Computed values

r2SCAN+U, at the excited state's structure predicts that monoclinic LiYSiO₄ [P2₁/c, #14] has an energy depth of the 5d state of trivalent cerium below the conduction-band edge of 0.95 eV.